Simulation summary

compound; space group; case; theory; result
tetragonal Bi2ZnNi9; P4/mmm, no. 123; -; DFT-r2SCAN; ΔH_f 0.11 eV/atom
Sr2Pd4ZnAs3; P-4m2; -; DFT-r2SCAN; "bare Drude plasma energy 4.02 eV; smallest principal Drude plasma energy ħω_p 3.06 eV; lowest plasmon frequency 13.11 eV; −Re(ε)/Im(ε) at a wavelength of 633 nm 0.51; solar energy absorption of an opaque layer 43 %; luminous transmittance of a 10 nm thick film 45 %"
monoclinic Ga16AuSr7Te16Se16; P2, no. 3; -; DFT-r2SCAN; ΔH_f -0.95 eV/atom
hexagonal Mo2Hf(10-10) surface; P63/mmc, no. 194; -; DFT-r2SCAN; surface energy 2.86 J/m^2
orthorhombic SnAg2GeS4; Pmn21, no. 31; valence-band holes; r2SCAN + SOC; "Seebeck coefficient (1e+18 cm⁻³ doping, 900 K) 713 uV/K; Seebeck coefficient (1e+19 cm⁻³ doping, 900 K) 514 uV/K; Seebeck coefficient (1e+20 cm⁻³ doping, 900 K) 317 uV/K; Seebeck coefficient (1e+21 cm⁻³ doping, 900 K) 127 uV/K"
tetragonal SnAl2ZnSb4; I-42m, no. 121; temperature: 300; derived from AMSET without the carriers' screening of phonons (r2SCAN's bands fitted to HSE06's, with spin-orbit coupling), and from the phonons' Boltzmann equation (r2SCAN); p-type zT_max at 600 K with κ_lat extrapolated from 300 K 0.23
tetragonal Mg2Na3H7; I4/mmm, no. 139; -; DFT-r2SCAN; "distance between the nearest magnesium and hydrogen atoms 1.90 Å; distance between the nearest sodium and hydrogen atoms 2.24 Å"
Co2As2O5; P-1; -; r2SCAN+U; magnetization 0.29 T